Computed values

| crystal | symmetry | functional | result |
|---|---|---|---|
| NbPd2P2 | P-3m1 | PBEsol | cell volume V 77.05 Å³; number of atoms in the cell 5; volume per atom 15.41 Å³ |
| Ca2CuO2Cl2 | I4/mmm | PBEsol | cell volume V 219.3 Å³; number of atoms in the cell 14 |
| NaTc2Br8 | P-1 | r2SCAN+rVV10 | cell volume V (11 atoms) 308.2 Å³ |
| Pb2SeTe | Pmn2_1 | HSE06 | cell volume V 259.5 Å³; number of formula units Z 2 |
| ZrV4N5 | I4/mmm | LDA | cell volume V (Z = 2) 182.5 Å³ |
| bct Si | I4/mmm | PBEsol | cell volume V (8 atoms) 171.3 Å³ |
| AlIn3N4 | Pm-3m | PBEsol | cell volume V 93.45 Å³; number of formula units Z 1 |
| Rb2KTe3 | Pbam | r2SCAN+rVV10 | cell volume V (24 atoms) 904.8 Å³ |
| Na2ZnSnSSe3 | Cm | r2SCAN | cell volume V 402.8 Å³; number of formula units Z 2 |
| Ga4AlIn3As4Sb4 | Cm | PBEsol | cell volume V 901.0 Å³; number of formula units Z 2 |
| BaZrNbSe5 | P-1 | r2SCAN | cell volume V 1863 Å³; number of formula units Z 8; volume per atom 29.11 Å³ |
| ThCuBi | P6_3/mmc | r2SCAN+rVV10 | cell volume V 145.7 Å³; number of atoms in the cell 6 |
| SrGeF6 | P312 | PBEsol | cell volume V 123.3 Å³; number of atoms in the cell 8 |
| La3YO8 | Cm | r2SCAN+D3(BJ) | cell volume V 353.0 Å³; number of atoms in the cell 24; volume per atom 14.71 Å³ |
| Zn6NPBi2 | Fm-3m | PBEsol | cell volume V 715.2 Å³; number of atoms in the cell 40; volume per atom 17.88 Å³ |
| HfTiMn2 | Fm-3m | r2SCAN | cell volume V 260.5 Å³; number of formula units Z 4 |